Computed values

Q: What does r²SCAN give for LuCmV2O8 in I-4m2?
A: The net magnetisation is 7 μB per formula unit and the net magnetization is 0.50 T.

Task: estimate the r²SCAN result for CmFe2AsN in Cmcm.
Answer: net magnetisation 6.8 μB per formula unit, net magnetization 1.09 T and spin polarization at the Fermi level -20 %

Q: What does r2SCAN+rVV10 give for Cs2CuCmBr6 in Fm-3m?
A: The net magnetisation is 0.00 μB per formula unit.

Q: What does r2SCAN+rVV10 give for CmPdBi in F-43m?
A: The net magnetisation is 0.00 μB per formula unit.